First-principles data

monoclinic Sr2CdUO6 (No. 14), at 300 K; r2SCAN; cubic-to-harmonic force ratio in percent at classical thermal displacements 15; four-phonon scattering as a percentage of all scattering of heat-carrying phonons 13; percentage contribution of tunneling to thermal conductivity 16